First-principles data

Compound & Space group & Case & Functional & Result & experiment \\
\hline
chromium platinum phosphide (CrPt$_{5}$P) & P4/mmm & - & r2SCAN meta-GGA & energy above the convex hull 0.0 meV/atom; crystal binding energy relative to isolated atoms 5.46 eV atom⁻¹; Fermi-level density of states 0.69 per eV per atom; bare linear specific-heat coefficient γ$_{b}$ 11.41 mJ/(mol K²); ρ$_{calc}$ 16.65 g/cm³; formation energy with SOC -0.391 eV atom⁻¹ & - \\
MnFe intermetallic & P$\bar{3}$m1 & (10$\bar{1}$0) surface plane, film thickness 4.2 Å & PBEsol+DMFT & Sommerfeld parameter γ 29.88 mJ/(mol K²) & - \\
nickel gold silicide (NiAuSi$_{2}$) & P$\bar{3}$m1 & - & r2SCAN meta-GGA & energy above the convex hull 77 meV/atom; crystal binding energy relative to isolated atoms 4.56 eV atom⁻¹; Fermi-level density of states 0.36 per eV per atom; bare linear specific-heat coefficient γ$_{b}$ 3.40 mJ/(mol K²); ρ$_{calc}$ 8.75 g/cm³; formation energy with SOC -0.215 eV atom⁻¹ & - \\
spinel CuZr$_{2}$S$_{4}$ & - & - & r2SCAN meta-GGA & isochoric heat capacity C$_{V}$ at T = 50 K 37.1 J/(mol K); isochoric heat capacity C$_{V}$ at T = 100 K 90.3 J/(mol K); isochoric heat capacity C$_{V}$ at T = 200 K 142.1 J/(mol K); isochoric heat capacity C$_{V}$ at T = 298 K 158.2 J/(mol K); isochoric heat capacity C$_{V}$ at T = 600 K 170.1 J/(mol K); isochoric heat capacity C$_{V}$ at T = 1000 K 172.9 J/(mol K) & - \\
t-HfO$_{2}$ & - & under 2.5 GPa pressure & PET-OMAD-S (machine-learned potential) & entropy at 298.15 K 60.84 J/(mol K) & HfO2 (phase not stated) at ambient pressure: standard entropy 14.18 cal/(mol K) (298 K) \\
cesium sodium manganese iodide (Cs$_{3}$NaMn$_{2}$I$_{9}$) & P$\bar{3}$m1 & - & r²SCAN+U+rVV10 & energy above the convex hull 55 meV/atom; Fermi-level density of states 0.29 per eV per atom; bare linear specific-heat coefficient γ$_{b}$ 10.1 mJ/(mol K²); ρ$_{calc}$ 4.64 g/cm³; formation energy with SOC -1.219 eV atom⁻¹ & - \\
barium iridium rhodium phosphide (BaIrRhP$_{2}$) & I$\bar{4}$m2 & - & PBEsol+DMFT & Sommerfeld parameter γ 5.850 mJ/(mol K²) & - \\
Fe6SiGe & P-4m2 & 2 + 2 superlattice & PBEsol+DMFT & Sommerfeld parameter γ 160.48 mJ/(mol K²) & - \\